Task: estimate the r²SCAN+rVV10 result for Rb2AgNbTe4 [Fddd].
Answer: formation energy -0.77 eV per atom

Q: What does r²SCAN+rVV10 give for TaCBr [Pmmn]?
A: The formation energy is -0.57 eV per atom.